DFT results

1. Ti2VO7P (space group P1, triclinic): HSE06 highest V on-site moment magnitude within atom-centered spheres 2.18 μ_B, highest Ti on-site moment magnitude within atom-centered spheres 0.69 μ_B